According to HSE06, on the structure from r²SCAN, of the electrons alone, at long wavelengths, SiC3 (space group F-43m) has a HSE06-calculated refractive-index anisotropy Δn of 0.000 and a refractive index n (HSE06) of 2.006.

As measured, SnSe (Pnma) has a refractive index of 3.8 (at 589 nm). According to HSE06, on the structure from r²SCAN+rVV10, of the electrons alone, at long wavelengths, β-SnSe (space group Cmcm) has a HSE06-calculated refractive-index anisotropy Δn of 1.323 and a refractive index n (HSE06) of 4.508.